Simulation summary

formula & space group & theory & volume of the unit cell (12 atoms) [Å³] \\
\hline
KRhC₂N₂ & Amm2 & DFT-PBEsol & 199.0 \\